Computed values

DFT-r2SCAN gives SrGeO2 in P21 a total spin moment per formula unit of 0.00 μB.

r2SCAN+U predicts that hexagonal CsNiCl<sub>3</sub> in P6<sub>3</sub>/mmc, No. 194 has a magnetic moment per formula unit of 0.00 μB.

DFT-r2SCAN predicts that V6OsSi in Pm-3 has a magnetic moment of 0.00 μB/formula unit.

r2SCAN+rVV10 gives orthorhombic KAuS in Cmcm, No. 63 a total magnetic moment of 0.00 μB per formula unit.

rVV10 gives monoclinic ZrVS<sub>4</sub> in Cm, No. 8 (remark: another spin order may be lower) a total magnetic moment of 1.14 μB per formula unit.

HSEsol gives CuAu-ordered InAlAs<sub>2</sub> in P-4m2, No. 115 a net moment m per formula unit of 0.00 Bohr magnetons.

DFT-HSE06 gives AlB2-type MnB<sub>2</sub> in P6/mmm, No. 191 (remark: not the ground state; doubtful: it relaxed to a cell whose proportions differ from the given one's by over 8%) a total spin moment of 3.95 μB/formula unit.

r2SCAN+D4 predicts that tetragonal Pt<sub>2</sub>Ag<sub>5</sub>H<sub>4</sub> in I4/mmm, No. 139 has a magnetic moment of 0.00 μB/formula unit.